- NaLuRhSb (space group P-43m): PET-MAD-S 1.6 (machine-learned potential) volume of the conventional unit cell (Z = 4) 332.2 Å³, volume per atom 20.77 Å³
- Li₂SnTe₂ (space group No. 62): r2SCAN+rVV10 volume of the conventional unit cell (20 atoms) 542.4 Å³